{"compound": "tetragonal Co8Al3C", "space_group": "P422, tetragonal", "method": "r2SCAN", "unit-cell volume [Å³]": 135.2, "number of atoms in the cell": 12}